Compound; Symmetry; Theory; Result
ZnCdO2; P3m1, trigonal; DFT-PBE; "unit cell volume 57.98 Å³; number of atoms in the cell 4; volume per atom 14.49 Å³"
Pu2Te4O11Cl2; P-1; r²SCAN+U; unit cell volume (38 atoms) 709.8 Å³